r2SCAN run on (101̄0)-oriented hexagonal ScIr₃B₂ surface in P6/mmm, no. 191, top layer a half layer of ScIr, then B finished: E_surf = 2.31 J/m²
r2SCAN run on monoclinic Sc₂Co in C2/m, no. 12 finished: unscreened plasma frequency = 1.78 eV, RMS Fermi velocity = 1.95 ×10⁵ m/s, bulk resistivity × electron mean free path = 33.0 ×10⁻¹⁶ Ω m², ħω_p,min = 1.61 eV, largest intraband plasma frequency = 1.95 eV, ρλ product along the best axis = 30.4 ×10⁻¹⁶ Ω m²
HSE06 run on α-Al2O3 in R-3c, C on Al's site next to Si on Al's site (remark: C_Al–Si_Al(-4) can rearrange into a lower defect; C_Al–Si_Al(-4) has rearranged away from the named sites; the host may rearrange around C_Al–Si_Al(-4); C_Al–Si_Al(-4) may not be converged) finished: net spin moment at charge -4 = 0 μ_B
r2SCAN run on hexagonal barium platinate in P6₃cm, no. 185 finished: electron density-of-states effective mass = 6.9 m_0, conduction band effective density of states N_c at 300 K = 4.6e+20 cm^-3, CB1–CB2 separation = 0.00 eV, effective mass of a hole (m*_h) = 3.1 m_0, density of states effective mass of holes = 7.0 m_0, N_V (300 K) = 4.7e+20 cm^-3
r2SCAN+U run on (1 0 0)-oriented fresnoite-type Rb₂V₃O₈ surface, top layer O, then Rb, from the bulk band edges finished: E_vac − E_VBM = 5.15 eV
r2SCAN+rVV10 run on PH4Br in P4/nmm finished: largest phonon frequency in the Brillouin zone = 2484 1/cm, frequency of the highest longitudinal optical (LO) mode at the Γ point = 2484 1/cm, average phonon frequency ⟨ω⟩ = 916 1/cm, Debye temperature from the mean phonon frequency = 1758 K, largest phonon band gap = 1257 1/cm, vibrational zero-point energy = 170.4 meV atom⁻¹
r2SCAN run on triclinic Sr₃Ca₃Ru₄O₁₄ in P1, no. 1 finished: elastic constant C11 = 223 GPa, elastic constant C12 = 141 GPa, elastic constant C13 = 104 GPa, elastic constant C22 = 226 GPa, elastic constant C23 = 129 GPa, elastic constant C33 = 259 GPa
HSE06 run on Pb2SBr2 in Cmcm finished: theoretical E_g (direct) = 2.639 eV
r2SCAN run on monoclinic Mg₃Ag₆In₂ in C2/m, no. 12 finished: average QTAIM charge of Mg = 1.54 e, average QTAIM charge of Ag = -0.74 e, average QTAIM charge of In = -0.11 e
G0W0+BSE run on monoclinic Ge₂H₁₂B₂N₂ in P2₁/c, no. 14 finished: binding energy of the lowest zero-momentum exciton = 0.910 eV, index of refraction at 589 nm (excitons included) = 1.841
r2SCAN run on rhombohedral CsRb₄K₃F₈ in R3̄m, no. 166 finished: energy above the convex hull = 19 meV atom⁻¹, cohesive energy = 3.70 eV/atom, mass per unit volume = 3.56 g/cm^3
r2SCAN with HSE06 band edges run on cubic hafnium disulphide in Fd3̄m, no. 227, N replacing S, optimal growth conditions for forming the defect finished: ΔE_f(q = +2) with the Fermi energy at the VBM = 1.50 eV, ΔE_f(q = -1) with the Fermi energy at the VBM = 2.12 eV
r2SCAN run on trigonal chromium(III) telluride in P3̄1c, no. 163 finished: DOS at E_F with SOC = 0.23 per eV per atom
r2SCAN run on rhombohedral W₃Ti₂Si₂C₇ in R3m, no. 160, +1% uniaxial deformation along [0001] finished: mean density of states in a window of roughly ±0.4 eV centred on E_F = 0.381 states/eV per atom, strain energy per atom = 1.153 meV atom⁻¹, uniaxial stress (+ tensile, − compressive) = 2.789 GPa
r2SCAN run on hexagonal tantalum mononitride in P6̄2m, no. 189, Bi replacing Ta (6-fold site), substitution level 1/18 finished: mean density of states in a window of roughly ±0.4 eV centred on E_F = 0.138 states/eV per atom
r2SCAN run on tetragonal Sc₅ZrZn₄ in P4/mmm, no. 123 finished: intraband plasma frequency Ω_p = 3.4 eV, Fermi velocity v_F (rms) = 0.33 ×10⁶ m/s, ω_log = 14 meV, root-mean-square phonon energy ħω_2 weighted by electron–phonon coupling = 18 meV, Eliashberg function moment 2∫ω α²F(ω) dω = 160 meV², phonon energy at 50% of the integrated e-ph coupling strength λ = 14 meV